DFT results

SrBa3S4 [R-3m]; SevenNet-0 (machine-learned potential); unit cell volume (hexagonal axes): 769.4 Å³; number of formula units Z: 3
Hf3BN [P2_1/m]; r2SCAN meta-GGA; unit-cell volume (10 atoms): 144.2 Å³
half-Heusler HfPtGe [F-43m]; rev-vdW-DF2; unit cell volume: 234.6 Å³; number of formula units Z: 4
Li2TlPBr6 [R-3]; GGA-PBEsol; volume of the conventional unit cell (hexagonal axes, 30 atoms): 863.6 Å³
C14H12O4 [P-1]; r²SCAN+rVV10; volume of the unit cell (60 atoms): 540.0 Å³; volume per atom: 9.000 Å³
M-YTaO4; MACE-MPA-0+D3(BJ) (machine-learned potential); unit-cell volume (24 atoms): 298.2 Å³
Co4PdNi [P-6m2]; MACE-MPA-0 (machine-learned potential); unit cell volume (6 atoms): 70.65 Å³; volume per atom: 11.78 Å³
AgHZnP2O7 [P-1]; GGA-PBE; unit cell volume (Z = 2): 283.4 Å³; volume per atom: 11.81 Å³
Ag6Si [P4/mmm]; DFT-LDA; unit cell volume: 115.8 Å³; number of formula units Z: 1
BePb4S3Se2 [I4/mmm]; GGA-PBEsol; unit cell volume (20 atoms): 505.7 Å³
AgNSiO [Cmcm]; rVV10; cell volume V (16 atoms): 281.3 Å³
Co4Ge5 [P-4c2]; r2SCAN meta-GGA; unit cell volume (Z = 4): 493.9 Å³